Calculated properties

formula & symmetry & system & functional & remark & result \\
\hline
tetragonal Sr$_4$PbS$_5$ & I4/mmm & - & GGA-PBEsol & without LO-TO splitting & maximum zone-center phonon frequency (no LO-TO splitting) 253 cm^-1 \\
Mo$_{0.75}$W$_{0.25}$Te$_2$/MoSeS bilayer & - & - & r²SCAN+rVV10 with HSE06 band edges & this method failed a lab check: barrier for holes & valence band step from Mo$_{0.75}$W$_{0.25}$Te$_2$ to MoSeS -1.198 eV \\
orthorhombic NbTe$_5$ & Cmcm & neutral Te-on-Nb antisite (Te$_{\mathrm{Nb}}$), 36 atoms per supercell & r²SCAN+D3(BJ) & - & N(E) within ~0.4 eV of E$_F$ 0.388 states/eV per atom \\
monoclinic GeVSe$_3$ & P2$_1$/m & - & r²SCAN+rVV10 & - & shear modulus 21.9 GPa; Young's modulus (Y) 55.5 GPa; Poisson ratio 0.27; density ρ 5.52 g cm⁻³; modulus of hydrostatic compression 34.0 GPa; universal anisotropy index (5G_V/G$_R$ + K$_V$/K$_R$ − 6) 6.0 \\